DFT results

r2SCAN meta-GGA predicts that BaPbZr2O6 (space group P4/mmm) has a cell volume (10 atoms) of 146.5 Å³ and a volume per atom of 14.65 Å³. DFT (PBEsol) gives HfZrTiNi4As2P2 (space group Pm) a cell volume (11 atoms) of 158.1 Å³. MACE-MPA-0+D3(BJ) (machine-learned potential) predicts that La3NOS2 (space group C2/m) has a cell volume of 627.0 Å³ and a number of atoms in the cell of 28. r2SCAN+rVV10 predicts that LiAuI4 (space group P-1) has a cell volume of 205.4 Å³ and a number of formula units Z of 1. r2SCAN+rVV10 gives PdUCl6 (space group C2/m) a cell volume of 415.7 Å³ and a number of atoms in the cell of 16. rev-vdW-DF2 predicts that AlB3N4 (space group P-43m) has a cell volume of 56.51 Å³, a number of atoms in the cell of 8 and a volume per atom of 7.064 Å³. PET-MAD-S 1.6+D3(BJ) (machine-learned potential) predicts that NaLi3H4 (space group Pm-3m) has a cell volume of 73.47 Å³ and a number of formula units Z of 1. PET-OMat-S (machine-learned potential) predicts that B19 WIr (space group Pmma) has a cell volume of 60.76 Å³, a number of atoms in the cell of 4 and a volume per atom of 15.19 Å³. DFT-LDA predicts that AgInS2 (space group P3m1) has a cell volume (4 atoms) of 94.20 Å³. r2SCAN meta-GGA predicts that Sc6SiS5 (space group C2/m) has a cell volume (Z = 2) of 437.0 Å³. DFT (PBEsol) gives Hf3Pt2NiAl3 (space group P-62m) a cell volume of 148.8 Å³, a number of formula units Z of 1 and a volume per atom of 16.53 Å³. MS2 predicts that V (space group Im-3m) has a cell volume (2 atoms) of 26.29 Å³. r2SCAN+rVV10 predicts that Ca3PdCu (space group P21/m) has a cell volume of 254.9 Å³ and a number of atoms in the cell of 10. HSE12s predicts that LaPt3Al2 (space group P6/mmm) has a cell volume (Z = 1) of 108.1 Å³. DFT-LDA gives TaNbN2Br2 (space group P3m1) a cell volume (12 atoms) of 198.8 Å³. DFT (PBEsol) predicts that TiIrSi2 (space group Pmc21) has a cell volume (Z = 2) of 111.5 Å³. PET-OMAD-S (machine-learned potential) predicts that AgLi (space group I41/amd) has a cell volume (Z = 4) of 124.1 Å³. r2SCAN meta-GGA gives In2GaAlP4 (space group Cm) a cell volume of 368.1 Å³ and a number of atoms in the cell of 16. r2SCAN+rVV10 gives ZrCuGa (space group Pnma) a cell volume of 194.3 Å³, a number of atoms in the cell of 12 and a volume per atom of 16.19 Å³. DFT (PBEsol) predicts that MgSn (space group R-3m) has a cell volume (hexagonal axes, 6 atoms) of 141.2 Å³. HSE06 hybrid DFT gives Y2ScZn3 (space group P4/mmm) a cell volume (6 atoms) of 130.0 Å³. SevenNet-l3i5 (machine-learned potential) gives Ti3Nb3Al2C4 (space group P-3m1) a cell volume (Z = 1) of 159.0 Å³. SevenNet-l3i5 (machine-learned potential) gives SrAg2IrF8 (space group P2/m) (remark: doubtful: it relaxed to a cell whose proportions differ from the given one's by over 8%) a cell volume of 197.3 Å³, a number of formula units Z of 1 and a volume per atom of 16.44 Å³. DFT (PBEsol) gives MgHgZnCdS4 (space group Cm) a cell volume (16 atoms) of 365.6 Å³. r2SCAN meta-GGA predicts that Zr3NiSi3 (space group C2/m) has a cell volume of 461.4 Å³, a number of formula units Z of 4 and a volume per atom of 16.48 Å³. r2SCAN+rVV10 predicts that Ba5In2P6 (space group Pbam) has a cell volume of 777.1 Å³ and a number of atoms in the cell of 26. DFT (PBEsol) gives ZrSi5Ge6 (space group C2) a cell volume of 540.2 Å³ and a number of atoms in the cell of 24. r2SCAN+rVV10 gives Ba2NiTiO5 (space group P4/mmm) a cell volume (Z = 1) of 123.3 Å³. optB88-vdW predicts that TiNi2Zn (space group Pmmm) has a cell volume (4 atoms) of 50.39 Å³. r2SCAN meta-GGA gives Mn4Co7Si6 (space group Im-3m) a cell volume of 398.8 Å³ and a number of formula units Z of 2. r2SCAN+U gives Mn13Al4Sb2Si2O28 (space group C2/m) a cell volume (Z = 2) of 1143 Å³. r2SCAN+D3(BJ) gives BiSbSSeTe (space group Pm) a cell volume of 293.2 Å³, a number of atoms in the cell of 10 and a volume per atom of 29.32 Å³.